Calculated properties

Calculations on Li4TiCO6 in C2 with MACE-MPA-0 (machine-learned potential) yield a conventional cell volume of 250.2 Å³ and a number of atoms in the cell of 24.
With r2SCAN, we obtain for Cs3PmSb2O6 in P-3m1 a conventional cell volume (Z = 1) of 275.5 Å³.
Calculations on ZrVNiSi3 in Amm2 with HSEsol yield a conventional cell volume (Z = 2) of 169.1 Å³.
With PBE, we obtain for InGaN2 in P6_3mc a conventional cell volume of 104.8 Å³ and a number of formula units Z of 2.
Calculations on LaOsI in P-3m1 with vdW-DF-cx yield a conventional cell volume of 187.8 Å³ and a number of formula units Z of 2.
With PBEsol, we obtain for inverse Heusler Mn2RuSn in F-43m (remark: doubtful) a conventional cell volume of 223.8 Å³ and a number of formula units Z of 4.
With SG4, we obtain for Li2CdSiS2Te2 in C2 a conventional cell volume of 387.5 Å³ and a number of atoms in the cell of 16.
With GFN1-xTB (tight binding), we obtain for Zr2Se5S in Pm a conventional cell volume of 171.1 Å³, a number of formula units Z of 1 and a volume per atom of 21.38 Å³.
With r2SCAN+U, we obtain for Fr2RbCoF6 in Fm-3m a conventional cell volume of 795.2 Å³ and a number of formula units Z of 4.
Calculations on YGa3Al2N6 in P-4m2 with PET-OMAD-S (machine-learned potential) yield a conventional cell volume (12 atoms) of 144.1 Å³.
Calculations on SnSi2O6 in C2 with SevenNet-0+D3(BJ) (machine-learned potential) yield a conventional cell volume (18 atoms) of 253.4 Å³.
Calculations on GdGaTiO5 in Pbam with r2SCAN+U yield a conventional cell volume of 370.2 Å³, a number of formula units Z of 4 and a volume per atom of 11.57 Å³.
Calculations on Na6CaBr8 in Fm-3m with HSE06 yield a conventional cell volume (60 atoms) of 1744 Å³.
Calculations on PdAl2Se4 in P-42m with PBEsol yield a conventional cell volume (Z = 1) of 163.5 Å³.
Calculations on Cs2ScInTe4 in Fddd with r2SCAN+rVV10 yield a conventional cell volume of 2772 Å³ and a number of formula units Z of 8.
With WC, we obtain for AlB2-type MgB2 in P6/mmm a conventional cell volume (Z = 1) of 29.05 Å³.
With rVV10, we obtain for B4C in Cm a conventional cell volume of 218.7 Å³, a number of atoms in the cell of 30 and a volume per atom of 7.290 Å³.
Calculations on Hf2WPt in Fm-3m with WC yield a conventional cell volume (Z = 4) of 283.0 Å³ and a volume per atom of 17.69 Å³.
Calculations on Mg3Y2O6 in R3m with PBEsol yield a conventional cell volume (hexagonal axes, Z = 3) of 448.1 Å³.
With PET-MAD-S 1.6 (machine-learned potential), we obtain for Cs2TlInF6 in Fm-3m a conventional cell volume of 841.0 Å³ and a number of atoms in the cell of 40.
Calculations on Ba2CrNbS6 in Fm-3m with r2SCAN (remark: not the ground state) yield a conventional cell volume (40 atoms) of 898.5 Å³.
With rVV10, we obtain for Hf2ZrTiS8 in Pm a conventional cell volume of 267.8 Å³ and a number of formula units Z of 1.
With r2SCAN, we obtain for AcAl4 in P-6m2 a conventional cell volume of 117.6 Å³ and a number of atoms in the cell of 5.
With PBEsol, we obtain for Mg5ZnTe3Se3 in R3 a conventional cell volume (hexagonal axes) of 1036 Å³, a number of formula units Z of 3 and a volume per atom of 28.79 Å³.